1. HfGeTe<sub>4</sub> (Cmc2<sub>1</sub>): r2SCAN+rVV10 total magnetic moment 0.00 μB per formula unit
2. Hf<sub>2</sub>Ir<sub>2</sub>Co<sub>2</sub>InPb (P-4m2): PBEsol (remark: another spin order may be lower) total spin moment 2.83 μB/formula unit